r²SCAN gives V2MnCo9 in P4/mmm a distance to the convex hull of 91 meV atom⁻¹, an E_coh of 4.60 eV atom⁻¹, a density of states at the Fermi level of 0.85 per eV per atom, a γ_bare of 24.1 mJ/(mol K²) and a calculated density of 8.49 g/cm3. r²SCAN predicts that monoclinic Ni3Rh2Pt4 intermetallic in C2/m, #12 has a distance to the convex hull of 37 meV atom⁻¹, an E_coh of 5.35 eV atom⁻¹, a density of states at the Fermi level of 0.99 per eV per atom, a γ_bare of 20.88 mJ/(mol K²), a calculated density of 15.74 g/cm3 and a formation enthalpy with spin-orbit coupling of -0.060 eV atom⁻¹.